DFT results

compound; space group; system; functional; meta-GGA (r2SCAN) adsorption energy for *F [eV]
rhombohedral Al4C3; R-3m; (0001) surface, slab: large; r2SCAN; -0.688
LiCu₆O₈ (lithium copper oxide); P-1; (02-1)-oriented surface; r2SCAN; 0.48